Simulation summary

- SrAu (space group R-3m): PET-MAD-S 1.6 (machine-learned potential) bulk modulus 33 GPa
- TiNb4In (space group Cmmm), (131) facet: DFT (r2SCAN) surface energy 2.04 J/m²